First-principles data

With DFT-r2SCAN, we obtain for orthorhombic ThMgAg2Pb2 (Pmn2_1) a net magnetic moment of 0.0 μB/atom.
With r2SCAN+rVV10, we obtain for monoclinic Ac2CuSnO6 (P2_1/c) a net magnetic moment of 0.0 μB/atom.
Calculations on RbSnBr3 (Pnma) with r2SCAN+rVV10 yield a net magnetic moment of 0.0 μB/atom.
Calculations on tetragonal ZnMnFe2S4 (I-42m) with DFT-r2SCAN (remark: the magnetic order is undecided) yield a net magnetic moment of 0.0 μB/atom.
Calculations on CeCd (P4/mmm) with DFT-r2SCAN yield a net magnetic moment of 0.0 μB/atom.
Calculations on Li2Ge (P-3m1) with DFT-PBEsol yield a net magnetic moment of 0.0 μB/atom.
Calculations on Ca2Pt3Ga (R-3m) with rev-vdW-DF2 yield a net magnetic moment of 0.0 μB/atom.
With DFT-r2SCAN, we obtain for cubic La6LuIn (Fm-3m) a net magnetic moment of 0.0 μB/atom.
Calculations on cubic V15Bi (Fm-3) with DFT-PBEsol yield a net magnetic moment of 0.0 μB/atom.
Calculations on tetragonal Ta4NiSe (P4/nmm) with r2SCAN+rVV10 yield a net magnetic moment of 0.0 μB/atom.
Calculations on cubic TiRe2Al (Fm-3m) with DFT-r2SCAN yield a net magnetic moment of 0.0 μB/atom.
With DFT-r2SCAN, we obtain for orthorhombic Os3Ir2Be3B (Amm2) a net magnetic moment of 0.0 μB/atom.
With DFT-r2SCAN, we obtain for trigonal Na2SrMgV2O8 (P-3m1) a net magnetic moment of 0.0 μB/atom.
Calculations on monoclinic KSiB3 (Cm) with r2SCAN+rVV10 yield a net magnetic moment of 0.0 μB/atom.
With DFT-r2SCAN, we obtain for rhombohedral tricalcium divanadate (R-3m) a net magnetic moment of 0.0 μB/atom.
With DFT-r2SCAN, we obtain for trigonal TlLu2AsSe2 (P-3m1) a net magnetic moment of 0.0 μB/atom.